DFT-r2SCAN predicts that Na3U2TiN6 [C2/m] has a volume of the unit cell of 324.7 Å³ and a number of atoms in the cell of 24. DFT-r2SCAN gives wurtz-kesterite Li2ZnGeSe4 a volume of the conventional unit cell of 375.2 Å³, a number of formula units Z of 2 and a volume per atom of 23.45 Å³. r2SCAN+rVV10 predicts that β-Y2Si2O7 has a unit cell volume (Z = 2) of 284.7 Å³. PET-OMAD-S (machine-learned potential) predicts that TiMoC [Cm, monoclinic] has a volume of the conventional unit cell of 221.4 Å³ and a number of formula units Z of 6. DFT-HSE06 gives MgRuO4 [Pnc2] (remark: doubtful: it relaxed to a cell whose proportions differ from the given one's by over 8%) a unit cell volume (12 atoms) of 127.7 Å³ and a volume per atom of 10.64 Å³. DFT-PBEsol gives PdCoNiRhO6 [R3, rhombohedral] a cell volume (hexagonal axes) of 291.5 Å³, a number of atoms in the cell of 30 and a volume per atom of 9.717 Å³. EAM (force field) predicts that Ru [Fm-3m, cubic] has a unit cell volume of 57.25 Å³ and a number of atoms in the cell of 4. OFR2 predicts that CsCl-type RuAl has a cell volume of 26.40 Å³ and a number of atoms in the cell of 2. DFT-r2SCAN gives EuNiIn2 [Cmcm, orthorhombic] a volume of the unit cell (Z = 4) of 354.1 Å³. DFT-PBE predicts that monoclinic HfO2 has a cell volume (12 atoms) of 140.8 Å³ and a volume per atom of 11.73 Å³. DFT-r2SCAN gives Nd5NSe4 [C2/m, monoclinic] a cell volume V (20 atoms) of 494.8 Å³ and a volume per atom of 24.74 Å³. MACE-MPA-0 (machine-learned potential) predicts that wurtzite InP [P63mc, hexagonal] has a unit cell volume of 106.7 Å³, a number of atoms in the cell of 4 and a volume per atom of 26.68 Å³. DFT-r2SCAN predicts that Ba2CuIO6 [I4/mmm, tetragonal] has a volume of the unit cell (Z = 2) of 277.4 Å³. r2SCAN+rVV10 gives Li2MgNiAs2 [I-42d, tetragonal] a unit cell volume (Z = 4) of 413.8 Å³. r2SCAN+rVV10 gives Tl2AgSn3S8 [R3m, rhombohedral] a cell volume (hexagonal axes) of 1139 Å³ and a number of formula units Z of 3. DFT-r2SCAN predicts that Fe2IrSi [P4mm] has a volume of the conventional unit cell of 48.32 Å³ and a number of formula units Z of 1.